Simulation summary

* iridium nickel oxide (IrNiO$_{4}$) (space group I4$_{1}$md): SevenNet-l3i5 (machine-learned potential) unit cell volume (Z = 4) 259.8 Å³
* niobium tungsten sulfide (NbWS$_{4}$) (space group Pm): PBE+D3(BJ) unit cell volume (6 atoms) 106.6 Å³, volume per atom 17.76 Å³
* Rb2BaHfO4 (space group P2/c): r2SCAN+rVV10 unit cell volume (Z = 2) 288.0 Å³
* CaPbMgI6 (space group P312): r2SCAN+rVV10 unit cell volume (Z = 1) 354.2 Å³, volume per atom 39.36 Å³
* strontium zinc mercury arsenide (Sr$_{4}$Zn$_{3}$HgAs$_{4}$) (space group P1): PBE0 unit cell volume 315.4 Å³, number of formula units Z 1
* tantalum vanadium carbide (Ta$_{2}$VC$_{3}$) (space group P$\bar{3}$m1): mBEEF unit cell volume 61.57 Å³, number of formula units Z 1, volume per atom 10.26 Å³
* Ni$_{2}$PdPtSn$_{2}$ intermetallic (space group P4mm): r2SCAN unit cell volume 95.88 Å³, number of formula units Z 1
* thallium tantalum selenide (Tl$_{5}$TaSe$_{6}$) (space group C2/m): r2SCAN+rVV10 unit cell volume (Z = 2) 658.8 Å³
* lithium silver gold bromide (Li$_{8}$AgAuBr$_{6}$) (space group Immm): r2SCAN unit cell volume 649.7 Å³, number of formula units Z 2, volume per atom 20.30 Å³
* Ag$_{3}$AsO$_{4}$ (space group P$\bar{4}$3n): LDA unit cell volume 217.8 Å³, number of atoms in the cell 16, volume per atom 13.61 Å³
* Al$_{4}$Ru$_{5}$ intermetallic (space group I4/mmm): PBEsol unit cell volume 255.9 Å³, number of atoms in the cell 18
* YCu3P2 (space group P-3m1): r2SCAN+rVV10 unit cell volume (Z = 1) 88.35 Å³, volume per atom 14.72 Å³
* Ti3PtSi4 (space group Pm): MACE-MPA-0 (machine-learned potential) unit cell volume (Z = 1) 117.0 Å³
* cobalt palladium germanide (CoPdGe$_{2}$) (space group P2$_{1}$): PBE unit cell volume 117.1 Å³, number of formula units Z 2, volume per atom 14.64 Å³
* potassium gold sulfide (KAuS$_{2}$) (space group Pmmm): PET-OMat-S (machine-learned potential) unit cell volume 109.7 Å³, number of formula units Z 1, volume per atom 27.42 Å³
* rubidium chromium hydride (Rb$_{2}$CrH$_{5}$) (space group P4/mmm): r2SCAN unit cell volume (Z = 1) 144.6 Å³, volume per atom 18.07 Å³
* Ni3Au3Sn2 (space group Pmm2): MACE-MPA-0 (machine-learned potential) unit cell volume (8 atoms) 131.5 Å³
* calcium rhodium fluoride (CaRhF$_{6}$) (space group R$\bar{3}$): r2SCAN unit cell volume (hexagonal axes, 24 atoms) 349.3 Å³
* MnPt$_{2}$Al intermetallic (space group Fm$\bar{3}$m): PET-OMat-S (machine-learned potential) unit cell volume 237.5 Å³, number of formula units Z 4, volume per atom 14.84 Å³
* Mo2SSeTe2 (space group P3m1): rev-vdW-DF2 unit cell volume (6 atoms) 132.1 Å³, volume per atom 22.01 Å³
* Ba2CoNaN (space group P4/mmm): PET-OMat-S (machine-learned potential) unit cell volume (Z = 1) 129.3 Å³, volume per atom 25.86 Å³
* MoCu$_{2}$ intermetallic (space group P6/mmm): LDA unit cell volume 36.89 Å³, number of formula units Z 1, volume per atom 12.30 Å³
* AuAl$_{8}$ intermetallic (space group I4/mmm): EAM (force field) unit cell volume 301.3 Å³, number of formula units Z 2, volume per atom 16.74 Å³
* KYPd2P2 (space group P63/mmc): r2SCAN unit cell volume 258.2 Å³, number of atoms in the cell 12
* Ba2Ca2As2O (space group I4/mmm): r2SCAN+rVV10 unit cell volume 372.0 Å³, number of formula units Z 2
* palladium aluminum antimonide (PdAlSb) (space group F$\bar{4}$3m): r2SCAN unit cell volume 239.8 Å³, number of atoms in the cell 12
* chalcopyrite As$_{2}$CdSi: r2SCAN unit cell volume (Z = 4) 382.6 Å³
* Zr5Co4Cu (space group P4/mmm): SG4 unit cell volume (10 atoms) 157.3 Å³
* Hf$_{3}$Co$_{2}$Cu intermetallic (space group P4/mmm): MS-PBEl unit cell volume (Z = 1) 93.61 Å³
* LiO3 (space group Imm2): LDA unit cell volume 69.29 Å³, number of atoms in the cell 8
* Ti$_{2}$MoAl$_{3}$ intermetallic (space group Cmmm): PBEsol unit cell volume (Z = 2) 184.3 Å³
* GeSb2Se4 (space group I-4m2): revPBE unit cell volume 393.5 Å³, number of formula units Z 2, volume per atom 28.10 Å³